Calculated properties

Q: What does PBEsol give for Sn3GeS8 [C2]?
A: The CBM effective mass is 0.32 m₀.

Task: estimate the GFN1-xTB (tight binding) result for rock-salt InN [Fm-3m] (-2.4% biaxial strain in the (110) plane).
Answer: ΔE vs. the undeformed cell 12.44 meV per atom and ⟨σ∥⟩ (tension positive) -6.241 GPa